First-principles data

The (001) surface of LaZn2AlGe (space group P4/nmm) (ending in Zn over 2 Al and, on the other side, ending in La over Ge) was studied in DFT-r2SCAN, where its surface energy averaged over both terminations equals 1.36 J/m2 and its isotropic part of the mean tensile surface stress equals 0.8 N/m.